| Crystal | Space group | Functional | Result |
|---|---|---|---|
| tetragonal CrMo5Ge2 | P-4m2 | SevenNet-l3i5 (machine-learned potential) | volume of the conventional unit cell (Z = 1) 118.7 Å³ |
| rhombohedral LaYBi2 | R-3m | r2SCAN+SOC | volume of the conventional unit cell (hexagonal axes) 408.0 Å³; number of formula units Z 3 |
| cubic Cs7Np3O6Cl12 | I-43d | r2SCAN+rVV10 | cell volume 3297 Å³; number of atoms in the cell 112 |
| cubic MgPtPdAl | F-43m | GGA-PBEsol | unit-cell volume 234.7 Å³; number of formula units Z 4 |